Q: What does r2SCAN with HSE06 band edges give for V on La's site in rhombohedral LaOF in R-3m?
A: The zero phonon line (electron capture at charge +2) is 3.07 eV, the relaxation energy (electron capture at charge +2) is 1.36 eV, the mean phonon energy (electron capture at charge +2) is 78 meV, the lower bound on the Huang Rhys factor (electron capture at charge +2) is 17.4 and the emission peak if radiative (electron capture at charge +2) is 1.71 eV.

Task: estimate the HSE result for Cl on O's site in ZrO2 in Pca21 (site 4a at 0.13 0.43 0.36) (remark: further charges may be stable).
Answer: zero phonon line (hole capture at charge 0) 4.96 eV, relaxation energy (hole capture at charge 0) 0.77 eV, mean phonon energy (hole capture at charge 0) 68 meV, lower bound on the Huang Rhys factor (hole capture at charge 0) 11.3, classical barrier to nonradiative capture (hole capture at charge 0) 5.72 eV and emission peak if radiative (hole capture at charge 0) 4.19 eV